Calculated properties

r2SCAN predicts that RuAs4 [P21/c] (carriers: holes, per-atom: 0.1) has a superconducting temperature with 0.1 holes per atom in r2SCAN of 5.2 K, a superconducting temperature by anisotropic theory with 0.1 holes per atom in r2SCAN of 5.0 K, an electron-phonon coupling λ with 0.1 holes per atom in r2SCAN of 0.69 and a logarithmic mean energy of the phonons that couple with 0.1 holes per atom in r2SCAN of 14.4 meV.